First-principles data

ScRu2CoGa4 (R-3m) was studied in PET-OMat-S (machine-learned potential), where its conventional cell volume (hexagonal axes, 24 atoms) equals 348.8 Å³ and its volume per atom equals 14.53 Å³.
Within SevenNet-l3i5+D3(BJ) (machine-learned potential), La2OSe2 (Cmcm) is found to have a cell volume V of 482.2 Å³ and a number of atoms in the cell of 20.